DFT results

Formula & Space group & Functional & Result \\
\hline
Tl$_{6}$SI$_{4}$ & #128 & HSE06 & conventional cell volume (22 atoms) 894.1 Å³ \\
Ni$_{5}$B$_{2}$ & #15 & r²SCAN & unit cell volume (Z = 4) 253.4 Å³ \\